Calculated properties

[GFN1-xTB (tight binding)] NbWMoSe₆ (P3m1, no. 156) (remark: doubtful: it relaxed to a cell whose proportions differ from the given one's by over 8%): conventional cell volume = 167.2 Å³, number of formula units Z = 1
[PBEsol] LaYMn4Si4 (Cmmm): volume of the conventional unit cell (20 atoms) = 315.8 Å³
[PET-MAD-S 1.6 (machine-learned potential)] Ta₃W₁₃ (Amm2, no. 38): unit-cell volume = 520.9 Å³, number of formula units Z = 2
[r2SCAN+U] La₂Cr₂O₅ (P4₂/m, no. 84): unit-cell volume = 251.5 Å³, number of formula units Z = 2
[PBEsol] C₇Ge₄Si (P3m1, no. 156): cell volume V = 132.2 Å³, number of atoms in the cell = 12
[LDA] PbSnI₄ (R3̄m, no. 166): cell volume V (hexagonal axes, Z = 3) = 691.6 Å³
[PBE+D3(BJ)] Sc₂Bi₂As₃I₃ (C2/m, no. 12): conventional cell volume (20 atoms) = 580.9 Å³
[MACE-MPA-0+D3(BJ) (machine-learned potential)] In₃GaP₄ (Amm2, no. 38): conventional cell volume = 392.6 Å³, number of formula units Z = 2